| formula | space group | functional | remark | result |
|---|---|---|---|---|
| tetragonal Ag2VCl5Br | I4mm | GGA-PBEsol | another spin order may be lower | magnetic moment 1.32 μB per formula unit |
| YUSi | P4/nmm | r²SCAN | - | total magnetic moment 0.67 μB/formula unit |
| TlCu2Te2 | I4/mmm | r2SCAN+rVV10 | - | magnetic moment 0.00 μB/formula unit |
| monoclinic YVF7 | P21/m | PBE+U | another spin order may be lower | total magnetic moment per formula unit 1.00 μB |
| SrCaVMoO6 | P21 | r²SCAN | - | net magnetic moment 0.00 μB per formula unit |
| trigonal Ni6Pd8In | P-3 | r²SCAN | the magnetic order is undecided | magnetic moment 5.2 μB/formula unit |
| hexagonal WMoSe2S2 | P-6m2 | rev-vdW-DF2 | - | total magnetic moment 0.00 μB/formula unit |
| AlICl4 | C2/c | rev-vdW-DF2 | - | magnetic moment 0.00 μB per formula unit |
| orthorhombic Al4CrO5(OH)5 | Cmc21 | r2SCAN+rVV10 | - | net moment per formula unit 0.00 μB |
| PbSb2Te4 | R-3m | vdW-DF-cx | - | total magnetic moment 0.00 μB per formula unit |
| tetragonal Co2Pt | I4/mmm | PBEsol+SOC | - | magnetic moment 3.68 μB per formula unit |
| Rh2CoAs | I4/mmm | HSE | another spin order may be lower | total magnetic moment per formula unit 2.62 μB |
| rhombohedral nickel(III) hydroxide | R3 | r2SCAN+U+rVV10 | - | net moment per formula unit 1.00 μB |
| CsGaSe2-mC16 | C2/c | r2SCAN+rVV10 | - | total magnetic moment 0.00 μB per formula unit |
| rhombohedral MgHfPt2Sb2 | R3m | r2SCAN+rVV10 | - | total magnetic moment 0.00 μB per formula unit |
| hexagonal LaMnNi4 | P63/mmc | r²SCAN | - | magnetic moment 5.08 μB per formula unit |
| rhombohedral BaAg4S3 | R-3m | r2SCAN+rVV10 | - | net moment 0.00 μB per formula unit |
| BaSr(O2)2 | C2/m | r2SCAN0 | - | magnetic moment 0.00 μB per formula unit |
| monoclinic Ca2PdSi | P21/m | r²SCAN | - | net magnetic moment per formula unit 0.00 μB |
| orthorhombic HfZr2Cu | Cmcm | r²SCAN | - | net magnetic moment per formula unit 0.00 μB |
| tetragonal HfMn2Pd9 | P4/mmm | r²SCAN | - | net moment 0.00 μB per formula unit |
| cubic LiNbRhIn | F-43m | r²SCAN | - | net moment 0.00 μB/formula unit |
| cubic K4Mg4H3F9 | Pm-3n | r²SCAN | - | total spin moment 0.00 μB/formula unit |
| LuVHg | I4mm | GGA-PBEsol | not the ground state | magnetic moment per formula unit 3.37 μB |